Computed values

monoclinic BaTa2Se2S4 in #8 / DFT-HSE06 / mean electron mass 0.91 electron masses
orthorhombic AuAlS2 in #49 / TASK / hole mass (harmonic mean over directions) 0.342 m_e
triclinic Au2SiTe3 in #2, without spin polarization / r²SCAN+rVV10 / density 8.11 g/cm³ / cohesive energy 3.34 eV/atom
Y3Pd4Sn4 in Immm / DFT-r2SCAN / electrons per atom (filled shells, Y 4d) 2.0 / band centre from the Fermi level (filled shells, Y 4d) -2.22 eV / electrons per atom (filled shells, Pd 4d) 9.3 / band centre from the Fermi level (filled shells, Pd 4d) -3.20 eV / electrons per atom (filled shells, Sn 5s) 1.3 / band centre from the Fermi level (filled shells, Sn 5s) -7.78 eV
orthorhombic Y2Mo3Ge4 in #62 / DFT-r2SCAN / energy of formation -0.57 eV per atom
tetragonal Mo2CrRh9 in #123 / DFT-r2SCAN / site moments (Mo) 0.15 μB / site moments (Cr) 3.01 μB
tetragonal thallium tetrafluoroaluminate in #140, mobile holes (h⁺) / r²SCAN + spin-orbit coupling / Seebeck coefficient at 300 K (doping 1e+18 per cm³) 672 μV/K / Seebeck coefficient at 300 K (doping 1e+19 per cm³) 474 μV/K / Seebeck coefficient at 300 K (doping 1e+20 per cm³) 280 μV/K / Seebeck coefficient at 300 K (doping 1e+21 per cm³) 107 μV/K
tetragonal Rb5CuI4 in #139 / r²SCAN+rVV10 / energy of formation -1.22 eV per atom
MnNi4Ga in C2/m / DFT-r2SCAN / shear modulus 73.6 GPa / Young's modulus 195 GPa / Poisson ratio 0.32 / density 8.75 g/cm³ / hydrostatic bulk modulus 183 GPa / universal anisotropy index 1.8
tetragonal UGeO4 in #88 / DFT-HSE06 / electronic permittivity 4.39 / refractive index 2.09 / birefringence 0.062 / reflectance below the gap 0.125 / electronic polarisability 9.30 Å³ per formula unit
trigonal YNb3Fe8 in #156 / DFT-r2SCAN / volume 14.4 Å³ per atom
cubic aluminum antimonide in #216, geometry: r2SCAN-rVV10 / r²SCAN+rVV10 with independent particles and G0W0's gap / electronic permittivity 9.60 [measured: electronic permittivity 9.88 (zincblende, 300 K)]
tetragonal Fe3Co4Ga(100) slab in #123 / DFT-r2SCAN / surface energy 2.50 J/m²
tetragonal Cu2MgSnTe4(101) slab in #121, top layer a half-occupied layer of Mg, then Te, from the bulk band edges / r²SCAN+rVV10 / surface electron affinity 4.82 eV
TlSe-type InGaTe2 in #140, electron carriers / HSE06 + spin-orbit coupling / Seebeck coefficient at 300 K (doping 1e+18 per cm³) 48 μV/K / Seebeck coefficient at 300 K (doping 1e+19 per cm³) -81 μV/K / Seebeck coefficient at 300 K (doping 1e+20 per cm³) -86 μV/K / Seebeck coefficient at 300 K (doping 1e+21 per cm³) -22 μV/K
trigonal NaCaPuCl6 in #163 / r²SCAN+U / energy of formation -2.44 eV per atom
In4AlP3Sb2 in I-4m2 / DFT-HSE06 / volume 28.1 Å³ per atom
triclinic Ho2Te5O13 in #2 / r²SCAN+rVV10 / mean electron mass 1.30 electron masses
orthorhombic Pt6AuZn5 in #71 / DFT-r2SCAN / colour CIELAB (L*) 80 / colour CIELAB (a*) 0.00 / colour CIELAB (b*) 4 / colour CIELAB (C*) 4
cubic Tb4IrIn in #216 / DFT-r2SCAN / wavelength (dip in reflectance) 630 nm / reflectance (dip in reflectance) 45 %
TaNbC in P-3m1 / DFT-r2SCAN / density 11.33 g/cm³ / energy above competing phases 5 meV/atom / cohesive energy 7.97 eV/atom / states at Fermi level 0.23 per eV per atom
Al(100) on a CaS(100) substrate / r²SCAN+rVV10 (remark: this method failed a lab check: work of separation) / work of separation 0.580 J/m²
Si2N2O in Cmc21, F on O's site next to O on N's site / DFT-r2SCAN / transition level above valence band (+2/0) 1.88 eV / transition level above valence band (0/-2) 4.70 eV
trigonal Ca2SBr2 in #164 / diffusion Monte Carlo on cohesion (with LDA's fixed nodes, against r²SCAN+rVV10) / correction by diffusion Monte Carlo to the cohesive energy -0.16 eV per atom
orthorhombic ZrSc2Pt3Pd3In3 in #44, +1% (100) biaxial strain / DFT-r2SCAN / lowest optical phonon at the zone centre (negative if imaginary) 31.29 cm⁻¹
BaTeSe in Imm2, holes / HSE06 + spin-orbit coupling / Seebeck coefficient at 300 K (doping 1e+20 per cm³) -4 μV/K
rhombohedral InGa4Al3N8 in #160 / DFT-PBEsol / lowest optical phonon at the zone centre (negative if imaginary) 53.65 cm⁻¹
FeOCl-type titanium nitride iodide, for T = 600 K / r²SCAN+rVV10 / median free path (heat carriers) 10 nm / median speed (heat carriers) 2.8 km/s / median lifetime (heat carriers) 4.5 ps
tetragonal SrLaS2F in #129 / DFT-r2SCAN / mean Bader basin volume (Sr) 17.9 Å³ / mean Bader basin volume (La) 21.9 Å³ / mean Bader basin volume (S) 33.9 Å³ / mean Bader basin volume (F) 13.8 Å³
monoclinic RbTlGeOSe2 in #12 / r²SCAN+rVV10 / energy of formation -1.07 eV per atom
tetragonal Co2Ir2Rh in #83, 1/1 superlattice / PBEsol+SOC / density of states within about 0.4 eV of the Fermi level 1.417 states/eV per atom / largest spin moment on one atom 1.249 μB / largest orbital moment on one atom, in size 0.079 μB
NiAs-type TiSe in P63/mmc, Ir substituting for Ti, 1 in 18 / r²SCAN+SOC (remark: doubtful: it includes the strain energy of another functional's geometry) / substitution energy 3.14 eV